r²SCAN+rVV10 gives orthorhombic FeCsS2 (Immm, no. 71) (remark: elastically unstable) a C11 of 67.6 GPa, a C12 of 7.2 GPa, a C13 of 15.9 GPa, a C22 of 48.7 GPa, a C23 of 6.4 GPa and a C33 of 27.5 GPa. r2SCAN meta-GGA predicts that monoclinic Ga3AuY3 (C2/m, no. 12) has a partial DOS of Y 4d states at EF per eV and Y atom of 0.58, a partial DOS of Au 5d states at EF per eV and Au atom of 0.078, a partial DOS of Ga 4s states at EF per eV and Ga atom of 0.014 and a partial DOS of Ga 4p states at EF per eV and Ga atom of 0.23. r2SCAN meta-GGA gives tetragonal GaW2Si3 (P4mm, no. 99) a number of 3p electrons per silicon atom in filled states of 2.7 and an occupied Si 3p band center relative to the Fermi level of -4.36 eV. r²SCAN+rVV10 with HSE06 band edges predicts that 1L-WSSe (S side down) supported on Cu(111) (remark: this method failed a lab check: a barrier's change between two contacts, against spectra) has an n-type Schottky barrier of 0.401 eV and a p-type Schottky barrier of 1.53 eV. r2SCAN meta-GGA predicts that the 99Ru Mössbauer spectrum of orthorhombic Ir5RuNb2 (Pbam, no. 55) has a Ru isomer shift relative to Ru metal of -0.11 mm/s, a Mössbauer quadrupole coupling of ruthenium of -0.15 mm/s, a Vzz(Ru) of -1.89 ×10²¹ V/m² and an asymmetry parameter of the electric field gradient at Ru of 0.05. r²SCAN+rVV10 gives Sr3Mg2Bi4 (C2/m) a C44 of 27.7 GPa, a C55 of 23.2 GPa, a C66 of 18.3 GPa, a C15 of 4.1 GPa, a C25 of -1.1 GPa and a C35 of 5.3 GPa. r²SCAN+U and HSE06 gives rhombohedral ScFe2BiO6 (R3, no. 146) a strongest IR peak position of 308 cm^-1, an intensity of the strongest IR band of 3214 km/mol, an infrared intensity sum of 11918 km/mol and a highest longitudinal-optic (LO) polar mode frequency of 659 cm^-1. r²SCAN+rVV10 gives monoclinic C12H10Br2 (C2/c, no. 15) an energy separation between the two highest valence bands of 0.00 eV.